First-principles data

Sc4Ga3N7 (space group R3m, rhombohedral) by r2SCAN+rVV10 => unit cell volume (hexagonal axes) 439.1 Å³, number of formula units Z 3
DyCuIn (space group P-62m) by DFT (r2SCAN) => unit cell volume 186.6 Å³, number of formula units Z 3
Ru2PtNiAl4 (space group P4mm, tetragonal) by WC => unit cell volume (8 atoms) 106.3 Å³
SrCu2S2 (space group I4/mmm, tetragonal) by PBEsol+D3 => unit cell volume 167.9 Å³, number of atoms in the cell 10